Computed values

## ZrScCuS4 (Imma), free carriers (electrons)
HSE06 with spin–orbit coupling results
Seebeck coefficient at 300 K (doping 1e+18 per cm³): -334 μV/K
Seebeck coefficient at 300 K (doping 1e+19 per cm³): -155 μV/K
Seebeck coefficient at 300 K (doping 1e+20 per cm³): -47 μV/K

## BiAgCaF6 (P4_2nm), positive charge carriers (holes)
r2SCAN with spin–orbit coupling results
remark: The holes are so heavy that they may hop rather than move in bands, which the calculation assumes
Seebeck coefficient at 300 K (doping 1e+18 per cm³): 798 μV/K
Seebeck coefficient at 300 K (doping 1e+19 per cm³): 600 μV/K
Seebeck coefficient at 300 K (doping 1e+20 per cm³): 402 μV/K
Seebeck coefficient at 300 K (doping 1e+21 per cm³): 202 μV/K

## ordered ZnSe0.75S0.25 (R3m), positive charge carriers (holes)
r2SCAN with spin–orbit coupling results
Seebeck coefficient at 300 K (doping 1e+18 per cm³): 442 μV/K
Seebeck coefficient at 300 K (doping 1e+19 per cm³): 254 μV/K
Seebeck coefficient at 300 K (doping 1e+20 per cm³): 111 μV/K

## pseudo-orthorhombic Al2CaSi2O8, free carriers (electrons)
HSE06 with spin–orbit coupling results
Seebeck coefficient at 300 K (doping 1e+18 per cm³): -404 μV/K
Seebeck coefficient at 300 K (doping 1e+19 per cm³): -214 μV/K
Seebeck coefficient at 300 K (doping 1e+20 per cm³): -68 μV/K

## antiperovskite TlSc3C, free carriers (electrons)
r2SCAN with spin–orbit coupling results
remark: The undoped crystal's own electrons and holes change the coefficient by 10 μV/K or more up to 10²⁰ per cm³ at 300 K, up to 10²⁰ at 600 K and up to 10²¹ at 900 K, and the second set's often at heavier doping and lower temperature too. Those values, of which some even have their sign reversed, hang on the overlap, and on giving electrons and holes the same relaxation time. r2SCAN can close a real gap. HSE06 gives these bands no gap
Seebeck coefficient at 300 K (doping 1e+18 per cm³): -34 μV/K
Seebeck coefficient at 300 K (doping 1e+19 per cm³): -41 μV/K
Seebeck coefficient at 300 K (doping 1e+20 per cm³): -79 μV/K
Seebeck coefficient at 300 K (doping 1e+21 per cm³): -61 μV/K

## Ga4YLi (P-6m2), positive charge carriers (holes)
HSE06 with spin–orbit coupling results
Seebeck coefficient at 300 K (doping 1e+18 per cm³): -14 μV/K
Seebeck coefficient at 300 K (doping 1e+19 per cm³): -14 μV/K
Seebeck coefficient at 300 K (doping 1e+20 per cm³): -12 μV/K
Seebeck coefficient at 300 K (doping 1e+21 per cm³): 15 μV/K

## Nb2SrO6 (Pbam), free carriers (electrons)
HSE06 with spin–orbit coupling results
Seebeck coefficient at 300 K (doping 1e+18 per cm³): -498 μV/K
Seebeck coefficient at 300 K (doping 1e+19 per cm³): -302 μV/K
Seebeck coefficient at 300 K (doping 1e+20 per cm³): -128 μV/K
Seebeck coefficient at 300 K (doping 1e+21 per cm³): -34 μV/K

## TaMgLaBaO6 (F-43m), positive charge carriers (holes)
r2SCAN with spin–orbit coupling results
Seebeck coefficient at 300 K (doping 1e+18 per cm³): 760 μV/K
Seebeck coefficient at 300 K (doping 1e+19 per cm³): 562 μV/K
Seebeck coefficient at 300 K (doping 1e+20 per cm³): 365 μV/K
Seebeck coefficient at 300 K (doping 1e+21 per cm³): 176 μV/K

## Sc2Te3 (C2/m), electrons
HSE06 with spin–orbit coupling results
Seebeck coefficient at 300 K (doping 1e+18 per cm³): -466 μV/K
Seebeck coefficient at 300 K (doping 1e+19 per cm³): -292 μV/K
Seebeck coefficient at 300 K (doping 1e+20 per cm³): -121 μV/K
Seebeck coefficient at 300 K (doping 1e+21 per cm³): -27 μV/K

## maricite-type VMgAgO4, positive charge carriers (holes)
HSE06 with spin–orbit coupling results
Seebeck coefficient at 300 K (doping 1e+18 per cm³): 756 μV/K
Seebeck coefficient at 300 K (doping 1e+19 per cm³): 558 μV/K
Seebeck coefficient at 300 K (doping 1e+20 per cm³): 361 μV/K
Seebeck coefficient at 300 K (doping 1e+21 per cm³): 172 μV/K

## IrSbSe (Pca21), electrons
HSE06 with spin–orbit coupling results
Seebeck coefficient at 300 K (doping 1e+18 per cm³): -435 μV/K
Seebeck coefficient at 300 K (doping 1e+19 per cm³): -242 μV/K
Seebeck coefficient at 300 K (doping 1e+20 per cm³): -85 μV/K
Seebeck coefficient at 300 K (doping 1e+21 per cm³): -47 μV/K

## HfP2O7 (Pa-3), free carriers (electrons)
HSE06 with spin–orbit coupling results
Seebeck coefficient at 300 K (doping 1e+18 per cm³): -576 μV/K
Seebeck coefficient at 300 K (doping 1e+19 per cm³): -380 μV/K
Seebeck coefficient at 300 K (doping 1e+20 per cm³): -197 μV/K
Seebeck coefficient at 300 K (doping 1e+21 per cm³): -61 μV/K

## BiB3F12 (P6_3/m), free carriers (electrons)
r2SCAN with spin–orbit coupling results
remark: The electrons are so heavy that they may hop rather than move in bands, which the calculation assumes
Seebeck coefficient at 300 K (doping 1e+18 per cm³): -770 μV/K
Seebeck coefficient at 300 K (doping 1e+19 per cm³): -572 μV/K
Seebeck coefficient at 300 K (doping 1e+20 per cm³): -372 μV/K
Seebeck coefficient at 300 K (doping 1e+21 per cm³): -168 μV/K

## Al2S3 (R-3c), positive charge carriers (holes)
r2SCAN with spin–orbit coupling results
Seebeck coefficient at 300 K (doping 1e+18 per cm³): 619 μV/K
Seebeck coefficient at 300 K (doping 1e+19 per cm³): 421 μV/K
Seebeck coefficient at 300 K (doping 1e+20 per cm³): 228 μV/K
Seebeck coefficient at 300 K (doping 1e+21 per cm³): 76 μV/K

## In2CuAgSe4 (I-42m), free carriers (electrons)
HSE06 with spin–orbit coupling results
Seebeck coefficient at 300 K (doping 1e+18 per cm³): -181 μV/K
Seebeck coefficient at 300 K (doping 1e+19 per cm³): -60 μV/K

## AlBi3O6 (Cmc2_1), free carriers (electrons)
HSE06 with spin–orbit coupling results
Seebeck coefficient at 300 K (doping 1e+18 per cm³): -609 μV/K
Seebeck coefficient at 300 K (doping 1e+19 per cm³): -412 μV/K
Seebeck coefficient at 300 K (doping 1e+20 per cm³): -218 μV/K
Seebeck coefficient at 300 K (doping 1e+21 per cm³): -51 μV/K

## iridarsenite (IrAs2) (P2_1/c), free carriers (electrons)
r2SCAN with spin–orbit coupling results
remark: The undoped crystal's own electrons and holes change the coefficient by 10 μV/K or more up to 10¹⁹ per cm³ at 900 K, and the second set's often at heavier doping and lower temperature too. Those values hang on the gap, and on giving electrons and holes the same relaxation time. r2SCAN usually makes a gap too narrow. HSE06 gives these bands a gap of 1.28 eV
Seebeck coefficient at 300 K (doping 1e+18 per cm³): -520 μV/K
Seebeck coefficient at 300 K (doping 1e+19 per cm³): -324 μV/K
Seebeck coefficient at 300 K (doping 1e+20 per cm³): -149 μV/K
Seebeck coefficient at 300 K (doping 1e+21 per cm³): -84 μV/K

## Nb5Ga13 (Cmmm), holes
HSE06 with spin–orbit coupling results
Seebeck coefficient at 300 K (doping 1e+18 per cm³): 9 μV/K
Seebeck coefficient at 300 K (doping 1e+19 per cm³): 9 μV/K
Seebeck coefficient at 300 K (doping 1e+20 per cm³): 9 μV/K
Seebeck coefficient at 300 K (doping 1e+21 per cm³): 9 μV/K

## ZrSe2 (R-3m), free carriers (electrons)
HSE06 with spin–orbit coupling results
Seebeck coefficient at 300 K (doping 1e+18 per cm³): -522 μV/K
Seebeck coefficient at 300 K (doping 1e+19 per cm³): -326 μV/K
Seebeck coefficient at 300 K (doping 1e+20 per cm³): -146 μV/K
Seebeck coefficient at 300 K (doping 1e+21 per cm³): -41 μV/K

## Pt3Sb (I4/mmm), free carriers (electrons)
HSE06 with spin–orbit coupling results
Seebeck coefficient at 300 K (doping 1e+18 per cm³): -5 μV/K
Seebeck coefficient at 300 K (doping 1e+19 per cm³): -5 μV/K
Seebeck coefficient at 300 K (doping 1e+20 per cm³): -5 μV/K
Seebeck coefficient at 300 K (doping 1e+21 per cm³): -3 μV/K

## NbCuF6 (Fm-3m), positive charge carriers (holes)
r2SCAN with spin–orbit coupling results
remark: The undoped crystal's own electrons and holes change the coefficient by 10 μV/K or more up to 10¹⁹ per cm³ at 600 K and up to 10²⁰ at 900 K, and the second set's often at heavier doping and lower temperature too. Those values hang on the gap, and on giving electrons and holes the same relaxation time. r2SCAN usually makes a gap too narrow. HSE06 gives these bands a gap of 1.89 eV
Seebeck coefficient at 300 K (doping 1e+18 per cm³): 845 μV/K
Seebeck coefficient at 300 K (doping 1e+19 per cm³): 647 μV/K
Seebeck coefficient at 300 K (doping 1e+20 per cm³): 448 μV/K
Seebeck coefficient at 300 K (doping 1e+21 per cm³): 249 μV/K

## Cu3KTe2 (C2/m), positive charge carriers (holes)
HSE06 with spin–orbit coupling results
Seebeck coefficient at 300 K (doping 1e+18 per cm³): 512 μV/K
Seebeck coefficient at 300 K (doping 1e+19 per cm³): 316 μV/K
Seebeck coefficient at 300 K (doping 1e+20 per cm³): 132 μV/K
Seebeck coefficient at 300 K (doping 1e+21 per cm³): 21 μV/K

## Ag3NSeO3 (R3c), free carriers (electrons)
HSE06 with spin–orbit coupling results
Seebeck coefficient at 300 K (doping 1e+18 per cm³): -387 μV/K
Seebeck coefficient at 300 K (doping 1e+19 per cm³): -198 μV/K
Seebeck coefficient at 300 K (doping 1e+20 per cm³): -60 μV/K

## orthorhombic MgSiN2, free carriers (electrons)
r2SCAN with spin–orbit coupling results
Seebeck coefficient at 300 K (doping 1e+18 per cm³): -363 μV/K
Seebeck coefficient at 300 K (doping 1e+19 per cm³): -177 μV/K
Seebeck coefficient at 300 K (doping 1e+20 per cm³): -51 μV/K

## Ca4SnSe5 (C2/m), holes
r2SCAN with spin–orbit coupling results
Seebeck coefficient at 300 K (doping 1e+18 per cm³): 610 μV/K
Seebeck coefficient at 300 K (doping 1e+19 per cm³): 412 μV/K
Seebeck coefficient at 300 K (doping 1e+20 per cm³): 221 μV/K
Seebeck coefficient at 300 K (doping 1e+21 per cm³): 74 μV/K

## SnAgAsTe3 (P2_1/m), free carriers (electrons)
r2SCAN with spin–orbit coupling results
remark: The undoped crystal's own electrons and holes change the coefficient by 10 μV/K or more up to 10¹⁹ per cm³ at 600 K and up to 10²⁰ at 900 K, and the second set's often at heavier doping and lower temperature too. Those values hang on the gap, and on giving electrons and holes the same relaxation time. r2SCAN usually makes a gap too narrow. HSE06 gives these bands a gap of 0.54 eV
Seebeck coefficient at 300 K (doping 1e+18 per cm³): -521 μV/K
Seebeck coefficient at 300 K (doping 1e+19 per cm³): -326 μV/K
Seebeck coefficient at 300 K (doping 1e+20 per cm³): -144 μV/K
Seebeck coefficient at 300 K (doping 1e+21 per cm³): -38 μV/K

## Ca4Bi2Te (I-42d), electrons
r2SCAN with spin–orbit coupling results
remark: The undoped crystal's own electrons and holes change the coefficient by 10 μV/K or more up to 10¹⁹ per cm³ at 900 K, and the second set's often at heavier doping and lower temperature too. Those values hang on the gap, and on giving electrons and holes the same relaxation time. r2SCAN usually makes a gap too narrow. HSE06 gives these bands a gap of 1.19 eV
Seebeck coefficient at 300 K (doping 1e+18 per cm³): -687 μV/K
Seebeck coefficient at 300 K (doping 1e+19 per cm³): -489 μV/K
Seebeck coefficient at 300 K (doping 1e+20 per cm³): -293 μV/K
Seebeck coefficient at 300 K (doping 1e+21 per cm³): -118 μV/K

## Al2Ge2O7 (C2/c), electrons
HSE06 with spin–orbit coupling results
Seebeck coefficient at 300 K (doping 1e+18 per cm³): -376 μV/K
Seebeck coefficient at 300 K (doping 1e+19 per cm³): -188 μV/K
Seebeck coefficient at 300 K (doping 1e+20 per cm³): -56 μV/K

## TmP5 (P2_1/m), positive charge carriers (holes)
r2SCAN with spin–orbit coupling results
remark: The undoped crystal's own electrons and holes change the coefficient by 10 μV/K or more up to 10¹⁹ per cm³ at 600 K and up to 10²⁰ at 900 K, and the second set's often at heavier doping and lower temperature too. Those values, of which some even have their sign reversed, hang on the gap, and on giving electrons and holes the same relaxation time. r2SCAN usually makes a gap too narrow. In the DFT code and without spin-orbit coupling, HSE06 gives these bands a gap of 0.69 eV
Seebeck coefficient at 300 K (doping 1e+18 per cm³): 445 μV/K
Seebeck coefficient at 300 K (doping 1e+19 per cm³): 254 μV/K
Seebeck coefficient at 300 K (doping 1e+20 per cm³): 99 μV/K
Seebeck coefficient at 300 K (doping 1e+21 per cm³): 51 μV/K

## TlBiS2 (R-3m), holes
r2SCAN with spin–orbit coupling results
remark: The undoped crystal's own electrons and holes change the coefficient by 10 μV/K or more up to 10¹⁸ per cm³ at 300 K, up to 10¹⁹ at 600 K and up to 10¹⁹ at 900 K, and the second set's often at heavier doping and lower temperature too. Those values, of which some even have their sign reversed, hang on the gap, and on giving electrons and holes the same relaxation time. r2SCAN usually makes a gap too narrow. HSE06 gives these bands a gap of 0.27 eV
Seebeck coefficient at 300 K (doping 1e+18 per cm³): 219 μV/K
Seebeck coefficient at 300 K (doping 1e+19 per cm³): 104 μV/K
Seebeck coefficient at 300 K (doping 1e+20 per cm³): 81 μV/K

## AlLi5S4 (P2_1/m), free carriers (electrons)
r2SCAN with spin–orbit coupling results
Seebeck coefficient at 300 K (doping 1e+18 per cm³): -435 μV/K
Seebeck coefficient at 300 K (doping 1e+19 per cm³): -244 μV/K
Seebeck coefficient at 300 K (doping 1e+20 per cm³): -108 μV/K
Seebeck coefficient at 300 K (doping 1e+21 per cm³): -34 μV/K

## ZnGaAlO4 (Imma), electrons
r2SCAN with spin–orbit coupling results
Seebeck coefficient at 300 K (doping 1e+18 per cm³): -345 μV/K
Seebeck coefficient at 300 K (doping 1e+19 per cm³): -161 μV/K
Seebeck coefficient at 300 K (doping 1e+20 per cm³): -45 μV/K